Simulation summary

Task: estimate the PET-OMat-S (machine-learned potential) result for Ti5MoN6 (space group P-62m).
Answer: unit cell volume 117.2 Å³ and number of atoms in the cell 12

Q: What does r²SCAN+D4 give for C4H8N10S8 (space group P-1, no. 2)?
A: The unit cell volume is 406.4 Å³, the number of formula units Z is 1 and the volume per atom is 13.55 Å³.